Simulation summary

1. T2-Nb₅SiB₂: r2SCAN bare intraband plasma frequency ħω_p 3.11 eV, minimum unscreened plasma energy over polarizations 2.96 eV, lowest plasmon excitation energy 21.49 eV, solar-weighted absorptance of an optically thick sample 44 %, visible transmittance T_vis at a film thickness of 10 nm 21 %, width of the hyperbolic region 0.00 eV
2. Ti₃PO₂ (P3̄m1): r2SCAN bare intraband plasma frequency ħω_p 2.75 eV, lowest plasmon excitation energy 16.00 eV, Q_LSP (−ε′/ε″) at 633 nm 0.77, solar-weighted absorptance of an optically thick sample 32 %, visible transmittance T_vis at a film thickness of 10 nm 32 %, mean ε2 over 800–2500 nm (interband only, no Drude term) 56
3. Ti5W (P-62m): r2SCAN bare intraband plasma frequency ħω_p 3.25 eV, minimum unscreened plasma energy over polarizations 3.09 eV, lowest plasmon excitation energy 9.58 eV, Q_LSP (−ε′/ε″) at 633 nm 0.19, solar-weighted absorptance of an optically thick sample 39 %, visible transmittance T_vis at a film thickness of 10 nm 19 %
4. HfRuSi (P6̄2m): r2SCAN bare intraband plasma frequency ħω_p 4.14 eV, minimum unscreened plasma energy over polarizations 2.10 eV, lowest plasmon excitation energy 20.86 eV, solar-weighted absorptance of an optically thick sample 46 %, visible transmittance T_vis at a film thickness of 10 nm 19 %, width of the hyperbolic region 0.68 eV
5. SrAu5Si2Bi (P4/mmm): r2SCAN bare intraband plasma frequency ħω_p 4.80 eV, minimum unscreened plasma energy over polarizations 4.01 eV, lowest plasmon excitation energy 10.99 eV, solar-weighted absorptance of an optically thick sample 40 %, visible transmittance T_vis at a film thickness of 10 nm 17 %, width of the hyperbolic region 0.00 eV
6. Hf₄Zn₂Al₅ (P2/m): r2SCAN bare intraband plasma frequency ħω_p 3.00 eV, minimum unscreened plasma energy over polarizations 2.26 eV, lowest plasmon excitation energy 16.75 eV, solar-weighted absorptance of an optically thick sample 42 %, visible transmittance T_vis at a film thickness of 10 nm 21 %, width of the hyperbolic region 0.00 eV
7. La₂Pt₃GaGe₄ (P4̄m2): r2SCAN bare intraband plasma frequency ħω_p 4.58 eV, minimum unscreened plasma energy over polarizations 2.91 eV, lowest plasmon excitation energy 14.58 eV, solar-weighted absorptance of an optically thick sample 44 %, visible transmittance T_vis at a film thickness of 10 nm 27 %, width of the hyperbolic region 0.00 eV
8. Ca₂N₂Br (C2/c): r2SCAN bare intraband plasma frequency ħω_p 2.48 eV, minimum unscreened plasma energy over polarizations 0.42 eV, lowest plasmon excitation energy 2.01 eV, width of the transparent region above the plasmon frequency 0.99 eV, solar-weighted absorptance of an optically thick sample 71 %, visible transmittance T_vis at a film thickness of 10 nm 96 %
9. Nb₇Ga₃ (C2/m): r2SCAN bare intraband plasma frequency ħω_p 2.90 eV, minimum unscreened plasma energy over polarizations 2.65 eV, lowest plasmon excitation energy 19.79 eV, solar-weighted absorptance of an optically thick sample 39 %, visible transmittance T_vis at a film thickness of 10 nm 16 %, width of the hyperbolic region 0.00 eV
10. Sr₂NiSbN (P4/mmm): r2SCAN bare intraband plasma frequency ħω_p 4.30 eV, minimum unscreened plasma energy over polarizations 0.90 eV, lowest plasmon excitation energy 9.71 eV, interband absorption onset energy 0.82 eV, solar-weighted absorptance of an optically thick sample 55 %
11. MoRh₂Zn₂ (Cmmm): r2SCAN bare intraband plasma frequency ħω_p 5.60 eV, minimum unscreened plasma energy over polarizations 5.14 eV, lowest plasmon excitation energy 11.02 eV, Q_LSP (−ε′/ε″) at 633 nm 0.03, solar-weighted absorptance of an optically thick sample 34 %, visible transmittance T_vis at a film thickness of 10 nm 11 %
12. CaAuAl₆ (P4/mmm): r2SCAN bare intraband plasma frequency ħω_p 4.22 eV, minimum unscreened plasma energy over polarizations 3.65 eV, lowest plasmon excitation energy 13.38 eV, solar-weighted absorptance of an optically thick sample 41 %, visible transmittance T_vis at a film thickness of 10 nm 14 %, width of the hyperbolic region 0.00 eV
13. Sr₂Au₂Bi (P4/mbm): r2SCAN+rVV10 bare intraband plasma frequency ħω_p 4.86 eV, minimum unscreened plasma energy over polarizations 4.49 eV, lowest plasmon excitation energy 2.56 eV, width of the transparent region above the plasmon frequency 0.00 eV, solar-weighted absorptance of an optically thick sample 41 %
14. SbAs₂P (R3m): r2SCAN+rVV10 bare intraband plasma frequency ħω_p 2.25 eV, lowest plasmon excitation energy 18.26 eV, solar-weighted absorptance of an optically thick sample 41 %, visible transmittance T_vis at a film thickness of 10 nm 14 %, width of the hyperbolic region 0.00 eV, mean ε2 over 800–2500 nm (interband only, no Drude term) 38
15. Bi₃Te (Pmm2): r2SCAN+rVV10 bare intraband plasma frequency ħω_p 7.61 eV, minimum unscreened plasma energy over polarizations 7.13 eV, lowest plasmon excitation energy 5.39 eV, Q_LSP (−ε′/ε″) at 633 nm 2.9, solar-weighted absorptance of an optically thick sample 11 %, visible transmittance T_vis at a film thickness of 10 nm 22 %
16. LaYRu₄P₄ (P4/mmm): r2SCAN bare intraband plasma frequency ħω_p 4.17 eV, minimum unscreened plasma energy over polarizations 3.80 eV, lowest plasmon excitation energy 17.80 eV, solar-weighted absorptance of an optically thick sample 50 %, visible transmittance T_vis at a film thickness of 10 nm 30 %, width of the hyperbolic region 0.00 eV